MnPt12In3 (P4/mmm, no. 123) by r²SCAN, with independent particles -> k_film(248 nm) 1.89, n (film, λ = 248 nm) 1.62